PET-OMat-S (machine-learned potential) run on TiNb4Mo5 (space group P4/mmm) finished: unit cell volume = 167.2 Å³, number of formula units Z = 1
PBEsol run on Nb2WSiGe5 (space group No. 5) finished: unit cell volume = 275.0 Å³, number of atoms in the cell = 18
r2SCAN run on HfTiCo2Ir2Zn2 (space group No. 115) finished: unit cell volume = 111.9 Å³, number of formula units Z = 1, volume per atom = 13.99 Å³
r2SCAN run on La2Cu3Au2 (space group No. 12) finished: unit cell volume = 298.2 Å³, number of formula units Z = 2, volume per atom = 21.30 Å³
optB88-vdW run on ZrSSe (space group P3m1) finished: unit cell volume (3 atoms) = 73.33 Å³
rVV10 run on C2H6Cl5TaTe (space group No. 36) finished: unit cell volume (60 atoms) = 1040 Å³, volume per atom = 17.34 Å³
PET-MAD-S 1.6 (machine-learned potential) run on Hg2TeS (space group Imma) finished: unit cell volume = 621.2 Å³, number of atoms in the cell = 16
r²SCAN+rVV10 run on Ra3P2S8 (space group No. 164) finished: unit cell volume = 347.4 Å³, number of formula units Z = 1, volume per atom = 26.72 Å³
r2SCAN run on SrSi2 (space group No. 164) finished: unit cell volume (3 atoms) = 70.44 Å³, volume per atom = 23.48 Å³
PBE run on ScGaZnO4 (space group No. 160) finished: unit cell volume (hexagonal axes) = 245.8 Å³, number of atoms in the cell = 21
SevenNet-l3i5 (machine-learned potential) run on Al2GaNb3N8 (space group Pm) finished: unit cell volume (Z = 1) = 195.2 Å³, volume per atom = 13.94 Å³
HSE06 run on MnP (space group No. 63) finished: unit cell volume = 88.28 Å³, number of atoms in the cell = 8